formula	space group	theory	remark	result
CaGa2Se4	I-4	rev-vdW-DF2	-	magnetic moment 0.00 μB per formula unit
Mg$_2$CuF$_8$	C2/m, No. 12	AM05+U	another spin order may be lower	magnetic moment per formula unit 1.00 μB
MnIrPtAu	Pmmm, No. 47	HSEsol	-	net moment per formula unit 0.00 μB
TiSn15S32	R-3m	r²SCANh	-	net moment per formula unit 0.00 μB
Na$_2$GaSb	Fm-3m, No. 225	r2SCAN	-	total magnetic moment 0.00 μB/formula unit
MgCdNi$_4$O$_8$	I-4m2, No. 119	PBE	another spin order may be lower	net moment per formula unit 3.99 μB
TiTa2O7	C2/c	r2SCAN	-	total spin moment 0.00 μB/formula unit
Ti$_4$TaO$_2$	P6$_3$/mmc, No. 194	r2SCAN	-	net magnetic moment 0.00 μB per formula unit